DFT results

MoWS3Te in P3m1 / PBE+D3(BJ) / conventional cell volume: 112.6 Å³ / number of atoms in the cell: 6 / volume per atom: 18.77 Å³
Be3SrO4 in P-62c / r2SCAN+rVV10 / cell volume V: 161.4 Å³ / number of formula units Z: 2 / volume per atom: 10.09 Å³